| crystal | space group | system | method | softest optical mode frequency at q = 0 (negative if unstable) [cm^-1] |
|---|---|---|---|---|
| Ba3SrC8 | C2 | +5.4% shear strain between [100] and [010] | GGA-PBEsol | 42.39 |